| crystal | symmetry | method | remark | height of the branch point above the valence-band top [eV] |
|---|---|---|---|---|
| ilmenite-type MnGeO3 | R-3 | an estimate of the branch point (r2SCAN+U+rVV10) | by a rule for s and p bands | 1.52 |